First-principles data

Within r²SCAN, Na$_{2}$AuF$_{6}$ [P2$_{1}$/c, No. 14] is found to have a unit cell volume (Z = 2) of 257.4 Å³.
Within r²SCAN, hexagonal barium titanium sulfide [P6$_{3}$/mmc, No. 194] is found to have a unit cell volume of 232.5 Å³ and a number of atoms in the cell of 10.
Within HSE06, LaTi2Rh2 [Fmmm] is found to have a unit cell volume of 395.6 Å³ and a number of formula units Z of 4.
NbMnSi [Pnma, No. 62] was studied in r²SCAN, where its volume of the unit cell (Z = 4) equals 169.3 Å³ and its volume per atom equals 14.11 Å³.